DFT results

SrFeSn₃ [I4mm] / r2SCAN / average imaginary part of the interband relative permittivity (800–2500 nm): 33